We ran r2SCAN on LiZn13 [Fm-3c] and found that its stiffness coefficient c11 is 174 GPa, its stiffness coefficient c12 is 33.9 GPa and its stiffness coefficient c44 is 43.5 GPa.
We ran r2SCAN on Mg2Cu6P5 [I4/mmm] and found that its ħω_p (intraband, unscreened) is 3.69 eV, its lowest principal unscreened plasma frequency is 3.24 eV, its lowest bulk plasmon energy is 18.39 eV, its α_s (opaque sample) is 57 %, its daylight transmission at 10 nm thickness is 31 % and its hyperbolic spectral bandwidth Δ(ħω) is 0.00 eV.